r²SCAN gives Cd3STe2 (Imm2) a longest Cd–neighbour distance in the first coordination sphere of 2.843 Å.